First-principles data

When a substitutionally disordered alloy of V1.25Ru0.75O5 (Pmmn, No. 59) is calculated with r²SCAN+rVV10, the mean sizes of spin moments in atomic spheres (Ru) is 0.48 μB. We ran r²SCAN+U on a substitutionally disordered alloy of Fe1.5In0.5O3 (R-3c, No. 167) and found that its mean sizes of spin moments in atomic spheres (Fe) is 3.91 μB and its mean sizes of spin moments in atomic spheres (O) is 0.06 μB. When a random alloy of Ni0.75Mn0.25WO4 (P2/c) is calculated with r²SCAN+U, the mean sizes of spin moments in atomic spheres (Mn) is 4.12 μB and the mean sizes of spin moments in atomic spheres (Ni) is 1.71 μB. When a substitutionally disordered alloy of Nb0.25Mn0.75Rh (Pm-3m, No. 221) is calculated with DFT-r2SCAN, the mean sizes of spin moments in atomic spheres (Mn) is 4.02 μB and the mean sizes of spin moments in atomic spheres (Rh) is 0.13 μB. When a substitutionally disordered alloy of Cu3Sb0.5Fe0.5S4 (I-42m, No. 121) is calculated with DFT-r2SCAN, the mean sizes of spin moments in atomic spheres (Cu) is 0.09 μB and the mean sizes of spin moments in atomic spheres (Fe) is 3.31 μB. We ran DFT-r2SCAN on a substitutionally disordered alloy of Ga1.75Rh0.25Se3 (Cc, No. 9) and found that its mean sizes of spin moments in atomic spheres (Rh) is 0.31 μB.